Computed values

Within GGA-PBE, anti-Ruddlesden-Popper Na₄OI₂ is found to have a unit cell volume of 357.6 Å³, a number of atoms in the cell of 14 and a volume per atom of 25.54 Å³.
intermetallic LiPd (P6̄m2, no. 187) was studied in GGA-PBE, where its unit cell volume equals 28.36 Å³ and its number of atoms in the cell equals 2.
Within GGA-PBE, intermetallic NbRu₃Al₂ (P3̄m1, no. 164) is found to have a unit cell volume (6 atoms) of 86.28 Å³.
Within r²SCAN, F5 H1 Na6 (C2/m, no. 12) is found to have a unit cell volume of 295.9 Å³, a number of atoms in the cell of 24 and a volume per atom of 12.33 Å³.
Within PBEsol+D3, Al2 Ga2 P3 Sb1 (Cm, no. 8) is found to have a unit cell volume of 352.7 Å³ and a number of atoms in the cell of 16.
Within LDA, Zr2Co2Sn (Cmmm) is found to have a unit cell volume of 165.5 Å³ and a number of formula units Z of 2.
Br1 I3 In4 O4 (Cm, no. 8) was studied in r2SCAN+D3(BJ), where its unit cell volume (24 atoms) equals 555.4 Å³.
TiSi3C4 (Pmm2) was studied in GFN1-xTB (tight binding), where its unit cell volume (Z = 1) equals 90.63 Å³.
the cobalt gold telluride CoAu₂Te₅ (P1̄, no. 2) was studied in r2SCAN+rVV10, where its unit cell volume (16 atoms) equals 420.3 Å³.
Within GGA-PBEsol, Ta2NbRu3 (P4/mmm) is found to have a unit cell volume of 93.53 Å³ and a number of atoms in the cell of 6.
Within GGA-PBE, the erbium cobalt silicide Er₃CoSi₃ (C2/m, no. 12) is found to have a unit cell volume of 534.2 Å³ and a number of formula units Z of 4.
the cesium scandium platinum phosphide CsScPt₄P₂ (P4/mmm, no. 123) was studied in r2SCAN+rVV10, where its unit cell volume equals 171.3 Å³ and its number of formula units Z equals 1.
intermetallic Zr₄Au (I4/mmm, no. 139) was studied in EAM (force field), where its unit cell volume (10 atoms) equals 226.6 Å³.
Within r²SCAN, Zr4Cu4In3Ge (P-43m) is found to have a unit cell volume of 230.9 Å³, a number of atoms in the cell of 12 and a volume per atom of 19.24 Å³.
Within HSE, ordered Ga₀.₂Al₀.₈N (Immm, no. 71) is found to have a unit cell volume of 168.5 Å³ and a number of atoms in the cell of 20.
Within r²SCAN, MgGa2SiN4 (I-42m) is found to have a unit cell volume of 175.4 Å³ and a number of formula units Z of 2.